Co2PtNi (Amm2), -3% (100) biaxial strain / PBEsol+DMFT / electronic heat capacity coefficient γ: 63.44 mJ/(mol K²)